First-principles data

Within r²SCAN+rVV10, tetragonal Rb$_2$SrI$_2$Cl$_2$ (space group I4/mmm) is found to have a unit cell volume (Z = 2) of 573.2 Å³.
tetragonal Ba$_2$CuRuO$_6$ (space group I4/mmm) was studied in r²SCAN+U, where its unit cell volume (20 atoms) equals 263.0 Å³.
cubic molybdenum triselenide (MoSe$_3$) (space group Im-3) was studied in HSE06, where its unit cell volume equals 679.9 Å³, its number of atoms in the cell equals 32 and its volume per atom equals 21.25 Å³.
Within r²SCAN+rVV10, orthorhombic CsCuScSe$_3$ (space group Cmcm) is found to have a unit cell volume of 631.9 Å³ and a number of atoms in the cell of 24.
Zn2Ga2O5 (space group Cmcm) was studied in HSE06, where its unit cell volume equals 868.3 Å³, its number of atoms in the cell equals 72 and its volume per atom equals 12.06 Å³.
Within HSE06, trigonal Pb$_2$Zn$_2$SSe$_3$ (space group P3m1) is found to have a unit cell volume of 234.2 Å³ and a number of formula units Z of 1.
Within PBEsol, δ-Ni$_3$Sb is found to have a unit cell volume (8 atoms) of 99.20 Å³ and a volume per atom of 12.40 Å³.
Within PET-OMAD-S (machine-learned potential), trigonal SrZn$_2$Sb$_2$ (space group P-3m1) is found to have a unit cell volume of 131.7 Å³ and a number of formula units Z of 1.